[GGA-PBE] Cu2SnMoTe6 in R3: conventional cell volume (hexagonal axes) = 849.1 Å³, number of formula units Z = 3, volume per atom = 28.30 Å³
[r²SCAN] IrCu3 in Pnma: conventional cell volume = 197.3 Å³, number of formula units Z = 4, volume per atom = 12.33 Å³